Calculated properties

At the r2SCAN+rVV10 level, monoclinic CrO2F2 [P21/c, #14] shows a mean Bader basin volume (Cr) of 6.4 Å³, a mean Bader basin volume (O) of 14.9 Å³ and a mean Bader basin volume (F) of 12.5 Å³.

According to DFT-r2SCAN, CsInHfF6 [P312] has a mean Bader basin volume (Cs) of 39.1 Å³, a mean Bader basin volume (In) of 31.5 Å³, a mean Bader basin volume (Hf) of 9.8 Å³ and a mean Bader basin volume (F) of 18.4 Å³.